First-principles data

SrMnGe3 (space group P63/mmc) by r²SCAN => Mn 3d electron count per atom (filled states) 5.8, occupied Mn 3d band center relative to the Fermi level -2.59 eV, Ge 4s electron count per atom (filled states) 1.5, occupied Ge 4s band center relative to the Fermi level -8.59 eV, Ge 4p electron count per atom (filled states) 3.1, occupied Ge 4p band center relative to the Fermi level -2.90 eV
Cr4CuTe8Zn (space group No. 216) by r²SCAN+rVV10 => Te 5s electron count per atom (filled states) 1.8, occupied Te 5s band center relative to the Fermi level -11.27 eV, Te 5p electron count per atom (filled states) 4.5, occupied Te 5p band center relative to the Fermi level -2.84 eV
CdIn6Cl8 (space group R-3) by r²SCAN+rVV10 => Cd 4d electron count per atom (filled states) 10, occupied Cd 4d band centre relative to the VBM -7.85 eV, In 5s electron count per atom (filled states) 1.8, occupied In 5s band centre relative to the VBM -2.17 eV, In 5p electron count per atom (filled states) 0.9, Cl 3p electron count per atom (filled states) 5.5
Ti5AuZn4 (space group Pmmm) by r²SCAN => Ti 3d electron count per atom (filled states) 3.1, occupied Ti 3d band center relative to the Fermi level -1.41 eV, Au 5d electron count per atom (filled states) 9.5, occupied Au 5d band center relative to the Fermi level -5.38 eV, Zn 3d electron count per atom (filled states) 9.9, occupied Zn 3d band center relative to the Fermi level -7.22 eV
H8KMg2Rb3 (space group No. 164) by r²SCAN => Rb 4p electron count per atom (filled states) 6.0, occupied Rb 4p band centre relative to the VBM -10.06 eV, K 3p electron count per atom (filled states) 6.0, occupied K 3p band centre relative to the VBM -12.40 eV, H 1s electron count per atom (filled states) 1.6, occupied H 1s band centre relative to the VBM -0.72 eV
vanadium oxydifluoride (space group No. 1) by r²SCAN+U => V 3d electron count per atom (filled states) 2.9, occupied V 3d band centre relative to the VBM -3.42 eV, O 2p electron count per atom (filled states) 4.6, occupied O 2p band centre relative to the VBM -3.42 eV, F 2p electron count per atom (filled states) 5.6, occupied F 2p band centre relative to the VBM -4.66 eV
Al3GaNi6 (space group No. 11) by r²SCAN => Ni 3d electron count per atom (filled states) 8.9, occupied Ni 3d band center relative to the Fermi level -2.12 eV, Ga 4s electron count per atom (filled states) 1.2, occupied Ga 4s band center relative to the Fermi level -7.74 eV, Ga 4p electron count per atom (filled states) 2.5, occupied Ga 4p band center relative to the Fermi level -4.43 eV
CoFe2Ga2IrTi2 (space group No. 115) by r²SCAN => Ir 5d electron count per atom (filled states) 8.0, occupied Ir 5d band center relative to the Fermi level -3.86 eV, Ga 4s electron count per atom (filled states) 1.2, occupied Ga 4s band center relative to the Fermi level -8.00 eV, Ga 4p electron count per atom (filled states) 2.6, occupied Ga 4p band center relative to the Fermi level -4.03 eV